DFT results

Within r2SCAN, the (100) surface of Be2Ge2As3P (C2) (ending in half a plane of As over BeGe, from the bulk band edges) is found to have a surface electron affinity of 4.42 eV.